Computed values

We ran HSE06+SOC on hole-type charge carriers in HfO₈SrV₂ (C2/m) and found that its S (900 K, doping 1e+18 cm⁻³) is 782 uV/K, its S (900 K, doping 1e+19 cm⁻³) is 584 uV/K, its S (900 K, doping 1e+20 cm⁻³) is 386 uV/K and its S (900 K, doping 1e+21 cm⁻³) is 196 uV/K.
When hole-type charge carriers in weberite-type La₃O₇Ta (Cmcm) is calculated with r²SCAN+SOC, the S (900 K, doping 1e+18 cm⁻³) is 770 uV/K, the S (900 K, doping 1e+19 cm⁻³) is 571 uV/K, the S (900 K, doping 1e+20 cm⁻³) is 373 uV/K and the S (900 K, doping 1e+21 cm⁻³) is 179 uV/K.
When electrons as charge carriers in Ba₂CaO₈P₂ (C2/m) is calculated with HSE06+SOC, the S (900 K, doping 1e+18 cm⁻³) is -588 uV/K, the S (900 K, doping 1e+19 cm⁻³) is -390 uV/K, the S (900 K, doping 1e+20 cm⁻³) is -202 uV/K and the S (900 K, doping 1e+21 cm⁻³) is -66 uV/K.
We ran r²SCAN+SOC on hole-type charge carriers in La₂NaO₆Ta (P2₁/c) and found that its S (900 K, doping 1e+18 cm⁻³) is 843 uV/K, its S (900 K, doping 1e+19 cm⁻³) is 645 uV/K, its S (900 K, doping 1e+20 cm⁻³) is 446 uV/K and its S (900 K, doping 1e+21 cm⁻³) is 248 uV/K.
We ran r²SCAN+SOC on electrons as charge carriers in In₂S₂Se₂Sr (Cccm) and found that its S (900 K, doping 1e+18 cm⁻³) is -646 uV/K, its S (900 K, doping 1e+19 cm⁻³) is -448 uV/K, its S (900 K, doping 1e+20 cm⁻³) is -260 uV/K and its S (900 K, doping 1e+21 cm⁻³) is -100 uV/K.
When hole-type charge carriers in β-tungstic oxide (Pbcn) is calculated with HSE06+SOC, the S (900 K, doping 1e+18 cm⁻³) is 871 uV/K, the S (900 K, doping 1e+19 cm⁻³) is 673 uV/K, the S (900 K, doping 1e+20 cm⁻³) is 474 uV/K and the S (900 K, doping 1e+21 cm⁻³) is 277 uV/K.
We ran HSE06+SOC on electrons as charge carriers in tantalum(V) oxide (C2) and found that its S (900 K, doping 1e+18 cm⁻³) is -750 uV/K, its S (900 K, doping 1e+19 cm⁻³) is -552 uV/K, its S (900 K, doping 1e+20 cm⁻³) is -356 uV/K and its S (900 K, doping 1e+21 cm⁻³) is -176 uV/K.
We ran r²SCAN+SOC on hole-type charge carriers in ordered ZnTe₀.₅S₀.₅ (P-4m2) and found that its S (900 K, doping 1e+18 cm⁻³) is 632 uV/K, its S (900 K, doping 1e+19 cm⁻³) is 438 uV/K, its S (900 K, doping 1e+20 cm⁻³) is 267 uV/K and its S (900 K, doping 1e+21 cm⁻³) is 148 uV/K.
We ran HSE06+SOC on holes in MgO2 (Pa-3) and found that its S (900 K, doping 1e+18 cm⁻³) is 881 uV/K, its S (900 K, doping 1e+19 cm⁻³) is 682 uV/K, its S (900 K, doping 1e+20 cm⁻³) is 484 uV/K and its S (900 K, doping 1e+21 cm⁻³) is 287 uV/K.
We ran HSE06+SOC on electrons as charge carriers in Bi₂Ni₄Sb₂Zr₃ (I-42m) and found that its S (900 K, doping 1e+18 cm⁻³) is -114 uV/K, its S (900 K, doping 1e+19 cm⁻³) is -370 uV/K, its S (900 K, doping 1e+20 cm⁻³) is -291 uV/K and its S (900 K, doping 1e+21 cm⁻³) is -128 uV/K.
When hole-type charge carriers in AsPPt (P2₁3) is calculated with r²SCAN+SOC (remark: The undoped crystal's own electrons and holes change the coefficient by 10 μV/K or more up to 10¹⁸ per cm³ at 900 K, and the second set's often at heavier doping and lower temperature too. Those values hang on the gap, and on giving electrons and holes the same relaxation time. r2SCAN usually makes a gap too narrow. HSE06 gives these bands a gap of 1.10 eV), the S (900 K, doping 1e+18 cm⁻³) is 397 uV/K, the S (900 K, doping 1e+19 cm⁻³) is 471 uV/K, the S (900 K, doping 1e+20 cm⁻³) is 284 uV/K and the S (900 K, doping 1e+21 cm⁻³) is 115 uV/K.
When holes in InSeS (P21/c) is calculated with r²SCAN+SOC, the S (900 K, doping 1e+18 cm⁻³) is 736 uV/K, the S (900 K, doping 1e+19 cm⁻³) is 538 uV/K, the S (900 K, doping 1e+20 cm⁻³) is 342 uV/K and the S (900 K, doping 1e+21 cm⁻³) is 161 uV/K.